## Ga5Sb2P2As (P1)
PET-OMat-S+D3(BJ) (machine-learned potential) results
volume of the conventional unit cell: 238.4 Å³
number of formula units Z: 1

## Ti5Ta (P-62m)
PBEsol results
unit cell volume: 101.6 Å³
number of formula units Z: 1

## zinc-blende boron arsenide
PET-OMat-S (machine-learned potential) results
unit cell volume: 111.9 Å³
number of atoms in the cell: 8
volume per atom: 13.98 Å³

## ScInTe2 (R-3m)
PET-OMAD-S (machine-learned potential) results
volume of the unit cell (hexagonal axes, Z = 3): 349.0 Å³